| Crystal | Space group | Case | Method | Result | measured |
|---|---|---|---|---|---|
| tetragonal chalcocite (cuprous sulfide) | - | temperature: 300 | r2SCAN | lattice thermal conductivity along the most conductive direction at 300 K (BTE, r2SCAN) 1.21 W m-1 K-1; isotopically pure average lattice thermal conductivity at 300 K (r2SCAN, BTE) 1.11 W m-1 K-1; 4ph scattering rate Γ_4ph normalised by the total rate for heat-carrying modes at 300 K (BTE with r2SCAN force constants) 16.9 %; phonon MFP at 50% of cumulative κL at 300 K from the Boltzmann transport equation with r2SCAN 12.2 nm; BTE-calculated LTC along the a axis at 300 K using r2SCAN 1.21 W m-1 K-1; κph(300 K) parallel to b from the Peierls–Boltzmann equation at the r²SCAN level 1.21 W m-1 K-1 | Cu2S (phase not stated): thermal conductivity 0.00418 W/(cm K) (293.2 K) |
| orthorhombic CaPt₂Au₁₀ | Fmmm, no. 69 | - | r2SCAN | electric field gradient Vzz at Ca 1.45 ×10²¹ V/m²; EFG asymmetry parameter η at the Ca site 0.68; absolute value of eQV_zz/h at the calcium nucleus 1.43 MHz; maximum calcium nuclear quadrupole resonance (NQR) frequency 0.291 MHz | - |